MACE-MPA-0 (machine-learned potential) gives BaMg3Se4 (P63/mmc) a cell volume V of 390.4 Å³, a number of formula units Z of 2 and a volume per atom of 24.40 Å³.

PET-OMAD-S (machine-learned potential) gives SrAg2Si2 (I4/mmm) a unit cell volume (Z = 2) of 195.3 Å³.

r²SCAN predicts that As3CuNa3 (#12) has a cell volume of 579.9 Å³ and a number of formula units Z of 4.

r²SCAN predicts that ordered PdHg0.5Zn0.5 (#139) has a unit-cell volume (8 atoms) of 126.5 Å³.